Task: estimate the r2SCAN+rVV10 shifted to the HSE06 gap result for Tl2NdBiS4 (P2/m).
Answer: long-wavelength index of refraction 3.04, electronic dielectric constant 9.22, n(589 nm) 3.59, long-wavelength Δn 0.059, birefringence at 589 nm 0.153 and direct-transition absorption onset at α = 1 × 10⁴ cm⁻¹ 1.96 eV

Task: estimate the r2SCAN shifted to the HSE06 gap result for tetragonal K2 Na1 O4 Tc1 (I-4, tetragonal).
Answer: long-wavelength index of refraction 1.88, electronic dielectric constant 3.53, n(589 nm) 2.02, long-wavelength Δn 0.139, birefringence at 589 nm 0.104 and direct-transition absorption onset at α = 1 × 10⁴ cm⁻¹ 2.22 eV

Q: What does r2SCAN shifted to the HSE06 gap give for tetragonal Cs3 F8 Pa1 (I4/mmm, tetragonal)?
A: The long-wavelength index of refraction is 1.51, the electronic dielectric constant is 2.27, the n(589 nm) is 1.52, the long-wavelength Δn is 0.001, the birefringence at 589 nm is 0.001 and the Vd is 65.

Task: estimate the r2SCAN shifted to the HSE06 gap result for hauerite (MnS2) (Pa-3).
Answer: long-wavelength index of refraction 2.70, electronic dielectric constant 7.27, n(589 nm) 3.02, direct-transition absorption onset at α = 1 × 10⁴ cm⁻¹ 2.40 eV, computed onset energy in excess of the band gap Eg 0.19 eV and direct-transition absorption onset at α = 10 × 10⁴ cm⁻¹ 2.60 eV
Experiment gives it a refractive index of 2.58 (hauerite, at 910 nm) and an electronic permittivity of 6.139 (hauerite, pyrite type, infrared spectrum).

Q: What does r2SCAN shifted to the HSE06 gap give for monoclinic Dy1 S4 Sc1 Tl2 (P2/m, monoclinic)?
A: The long-wavelength index of refraction is 2.65, the electronic dielectric constant is 7.00, the n(589 nm) is 2.86, the long-wavelength Δn is 0.100, the birefringence at 589 nm is 0.133 and the direct-transition absorption onset at α = 1 × 10⁴ cm⁻¹ is 2.93 eV.

Task: estimate the r2SCAN+rVV10 shifted to the HSE06 gap result for YPuNBr3 (C2/m).
Answer: long-wavelength index of refraction 2.10, electronic dielectric constant 4.41, n(589 nm) 2.21, long-wavelength Δn 0.110, birefringence at 589 nm 0.223 and direct-transition absorption onset at α = 1 × 10⁴ cm⁻¹ 2.39 eV

Task: estimate the r2SCAN+U shifted to the HSE06 gap result for tetragonal Mo1 O6 Sr2 Ta1 (I4/m, tetragonal).
Answer: long-wavelength index of refraction 2.26, electronic dielectric constant 5.11, n(589 nm) 2.42, long-wavelength Δn 0.057, birefringence at 589 nm 0.095 and direct-transition absorption onset at α = 1 × 10⁴ cm⁻¹ 2.93 eV

Q: What does r2SCAN+rVV10 shifted to the HSE06 gap give for CsMgScBr6 (P312)?
A: The long-wavelength index of refraction is 1.74, the electronic dielectric constant is 3.03, the n(589 nm) is 1.78, the long-wavelength Δn is 0.009, the birefringence at 589 nm is 0.013 and the Vd is 27.

Q: What does r2SCAN shifted to the HSE06 gap give for monoclinic Cd1 P4 (P2₁/c, monoclinic)?
A: The long-wavelength index of refraction is 3.28, the electronic dielectric constant is 10.7, the n(589 nm) is 3.79, the long-wavelength Δn is 0.193, the birefringence at 589 nm is 0.278 and the direct-transition absorption onset at α = 1 × 10⁴ cm⁻¹ is 1.34 eV.

Q: What does r2SCAN shifted to the HSE06 gap give for RaLuAgS3 (C2/m)?
A: The long-wavelength index of refraction is 2.41, the electronic dielectric constant is 5.81, the n(589 nm) is 2.58, the long-wavelength Δn is 0.024, the birefringence at 589 nm is 0.093 and the direct-transition absorption onset at α = 1 × 10⁴ cm⁻¹ is 2.63 eV.

Task: estimate the r2SCAN+rVV10 shifted to the HSE06 gap result for orthorhombic Au2 Se4 Si1 Sr1 (I222, orthorhombic).
Answer: long-wavelength index of refraction 2.67, electronic dielectric constant 7.13, n(589 nm) 2.92, long-wavelength Δn 0.246, birefringence at 589 nm 0.301 and direct-transition absorption onset at α = 1 × 10⁴ cm⁻¹ 2.57 eV

Task: estimate the r2SCAN shifted to the HSE06 gap result for monoclinic Er2 O6 W1 (P2/c, monoclinic).
Answer: long-wavelength index of refraction 2.11, electronic dielectric constant 4.45, n(589 nm) 2.16, long-wavelength Δn 0.093, birefringence at 589 nm 0.108 and Vd 30